DFT results

When Ta9VO25 in I-4 is calculated with r2SCAN, the Δa/a (%) per 1% ΔV/V is 0.38 and the percent expansion of the c axis for 1% volume expansion is 0.24.

We ran r2SCAN on Mg₃ZnO₄ in P4/mmm and found that its Δa/a (%) per 1% ΔV/V is 0.34 and its percent expansion of the c axis for 1% volume expansion is 0.33.